## I1 O2 Ta1 (space group Cmcm, no. 63), at 600 K
r2SCAN+rVV10 results
lattice thermal conductivity: 5.9 W/(m K)
isotopically pure lattice thermal conductivity: 5.9 W/(m K)
lattice thermal conductivity in 100 nm grains: 4.7 W/(m K)
lattice thermal diffusivity: 2.9 mm²/s
isochoric heat capacity: 2.04 MJ/(m³ K)
heat capacity weighted anharmonic linewidth percent of frequency: 3.8

## Ge(110)/LaOF(100) junction, lattice match 3
r2SCAN+rVV10 results
work of separation: 1.31 J/m²
shortest distance across: 1.90 Å
interface dipole: 2.82 eV

## rutile titanium dioxide (space group P42/mnm, no. 136), C_Ti
HSE results
transition level above valence band (+4/0): 0.89 eV
transition level below conduction band (+4/0): 2.51 eV

## Ca1 Ge1 O4 (space group P212121, no. 19)
r²SCAN results
density: 4.08 g/cm³
energy above competing phases: 88 meV/atom
cohesive energy: 4.92 eV/atom

## AgIn4AlTe8 (space group P-42m)
r2SCAN+rVV10 and r2SCAN results
remark: signs depend on the cell's orientation
piezoelectric strain coefficient (d14): -8.0 pC/N
piezoelectric strain coefficient (d36): -8.9 pC/N

## LiTaSe3 (space group C2)
r²SCAN results
distance to the next valence band: 0.01 eV

## Co1 Pt2 Se6 (space group C2/m, no. 12)
r2SCAN+rVV10 results
volume: 20.9 Å³/atom

## S42 Sr17 Ta10 (space group P1, no. 1)
r2SCAN+rVV10 results
mean Bader basin volume (Sr): 18.9 Å³
mean Bader basin volume (Ta): 13.3 Å³
mean Bader basin volume (S): 31.3 Å³

## Cr2 Mn1 Ti1 (space group F-43m, no. 216)
r²SCAN results
elastic constant (C11): 222 GPa
elastic constant (C12): 34.6 GPa
elastic constant (C44): 53.6 GPa

## AgZn on AlP(001)
r2SCAN with HSE06 band edges results
remark: this method failed its lab check
electron barrier: 0.91 eV
hole barrier: 1.35 eV

## TiAu4 (space group Pnma), +1.5% biaxial strain in the (001) plane
r2SCAN+SOC results
density of states within about 0.4 eV of the Fermi level: 0.428 states/eV per atom

## Br3 Cl4 H1 Rb8 (space group R-3m, no. 166)
r2SCAN+rVV10 shifted to the HSE06 gap results
onset of direct absorption at 1 per μm: 4.49 eV
theoretical onset above band gap: 0.25 eV
onset of direct absorption at 10 per μm: 5.33 eV
direct absorption at 589 nm: 0.00 per μm
efficiency of an ideal solar cell 0.5 μm thick by direct absorption: 0.0 %